compound	space group	system	method	remark	result
HfPd4In3	I4/mmm	-	LDA	doubtful: the k-mesh, or the interpolation on it, may be too coarse	density of states N(E) averaged over approximately E_F ± 0.4 eV 0.337 states/eV per atom
Ba2CuInS4	P21/m, monoclinic	-	r2SCAN	-	E_f -1.50 eV per atom
zinc-blende InP	-	Se dopant on a P site neighboring a Se dopant on a P site	HSE06	-	binding energy E_b (Se_P^{+1} + Se_P^{+1} → (Se_P–Se_P)^{+2}, positive = bound) -0.28 eV
Li6UO6	R-3m, rhombohedral	holes	HSE06 with spin–orbit coupling	-	peak τ-scaled power factor σS²/τ at 300 K 7.6 ×10¹⁰ W/(m K² s); peak τ-scaled power factor σS²/τ at 600 K 19 ×10¹⁰ W/(m K² s); peak τ-scaled power factor σS²/τ at 900 K 23 ×10¹⁰ W/(m K² s)